DFT results

Calculations on LaPoI (Pmmn) with r²SCAN+rVV10 yield an E_hull of 72 meV/atom, an E_coh per atom of 4.29 eV/atom, a mass per unit volume of 5.92 g/cc and a formation enthalpy with spin-orbit coupling of -1.515 eV/atom. Calculations on K2YSbSe4 (P2/m, #10) with r²SCAN+rVV10 yield an avg. Bader vol. (K) of 21.3 Å3, an avg. Bader vol. (Y) of 15.4 Å3, an avg. Bader vol. (Sb) of 22.3 Å3 and an avg. Bader vol. (Se) of 37.3 Å3. With r2SCAN, we obtain for Hf5ZrN3 (C2/m, #12) a resistivity–mean free path product along the worst axis of 25.3 ×10⁻¹⁶ Ω m². Calculations on a NiSi(111) contact to SiSe2(100) with r²SCAN+rVV10 with HSE06 band edges (remark: this method failed a lab check: a barrier's change between two metals on one substrate) yield an n-type Schottky barrier of 0.58 eV and a p-type Schottky barrier of 2.07 eV. With r²SCAN with HSE06 band edges, we obtain for Be on B's site in Na2Ca3B5O8(SO4)2(OH)2Cl (C2/c) (site 4e at 0 0.81 0.25) (remark: further charges may be stable) a number of singly occupied orbitals in the 0 charge state of 1 and a number of singly occupied orbitals in the -1 charge state of 0.00. With r2SCAN, we obtain for Ti3Rh3Ge2Si (P-62m, #189) a L* value of 77, a CIELAB a* of 0.00, a CIE 1976 b* coordinate of -3 and a chroma (C*ab) of 3. Calculations on MnB4 (Immm) with r2SCAN yield a C44 of 195 GPa, a C55 of 250 GPa and a C66 of 257 GPa. Calculations on the (110) surface of In3Al5O12 (Ia-3d) (ending in half a plane of Al over O) with r2SCAN yield an occupied surface-state level above the bulk VBM of 1.35 eV and an azimuthally averaged tensile surface stress of -0.4 N/m.